Formula	Symmetry	Theory	Remark	Result
LiGe3SbTe5	Cm	r²SCAN	-	unit cell volume (Z = 2) 564.0 Å³
Ta6C2N	P312	PBE	-	unit cell volume 123.9 Å³; number of formula units Z 1
hcp Na	-	PBEsol	-	unit cell volume (2 atoms) 72.80 Å³
FeNi3O4	Pm-3m	PET-OMat-S (machine-learned potential)	not the ground state	unit cell volume (8 atoms) 77.92 Å³